Zr12Co6Sb (Im-3) by r2SCAN meta-GGA → net spin moment (with spin-orbit coupling) 1.50 μB per formula unit
Hf3Ru4Sb (R-3m) by r2SCAN meta-GGA → net spin moment (with spin-orbit coupling) 0.93 μB per formula unit
Cs2Pu3O6 (C2/m) by r2SCAN meta-GGA → net spin moment (with spin-orbit coupling) 13.55 μB per formula unit
La6GaSn2 (P-62m) by r2SCAN meta-GGA → net spin moment (with spin-orbit coupling) 4.99 μB per formula unit